When Rh2Mg2P (space group P4/mbm, No. 127) is calculated with r²SCAN, the volume of the unit cell is 157.2 Å³, the number of formula units Z is 2 and the volume per atom is 15.72 Å³. When Ga3ScSe4Te2 (space group C2, No. 5) is calculated with PET-OMAD-S (machine-learned potential), the volume of the unit cell is 493.7 Å³, the number of atoms in the cell is 20 and the volume per atom is 24.69 Å³. We ran r²SCAN on Sc2SeO (space group R-3m, No. 166) and found that its volume of the unit cell (hexagonal axes) is 184.0 Å³ and its number of atoms in the cell is 12. When Ga2Rb2Se3S (space group P1, No. 1) is calculated with GGA-PBEsol, the volume of the unit cell (8 atoms) is 243.2 Å³. When AlIrTa (space group Imma, No. 74) is calculated with r²SCAN+rVV10, the volume of the unit cell (12 atoms) is 182.2 Å³. We ran GGA-PBE on VMnCuO4 (space group Cmcm, No. 63) and found that its volume of the unit cell (Z = 4) is 325.6 Å³. When PdIrMn2 (space group P4/mmm, No. 123) is calculated with r²SCAN, the volume of the unit cell is 57.94 Å³ and the number of atoms in the cell is 4. When AlGa2InP4 (space group P-4m2, No. 115) is calculated with PET-OMAD-S (machine-learned potential), the volume of the unit cell is 171.6 Å³ and the number of formula units Z is 1. We ran r²SCAN on Ni2MgP (space group Pnma, No. 62) and found that its volume of the unit cell (16 atoms) is 200.8 Å³. We ran r²SCAN+D3(BJ)-ATM on VRb2Cl4Br2 (space group I4/mmm, No. 139) and found that its volume of the unit cell is 504.8 Å³, its number of formula units Z is 2 and its volume per atom is 28.04 Å³. We ran r²SCAN on lithium pyrosilicate (space group P-42_1m, No. 113) and found that its volume of the unit cell is 286.5 Å³ and its number of formula units Z is 2. When In2Ba3O3Te3 (space group Imm2, No. 44) is calculated with r²SCAN, the volume of the unit cell is 645.8 Å³, the number of formula units Z is 2 and the volume per atom is 29.36 Å³.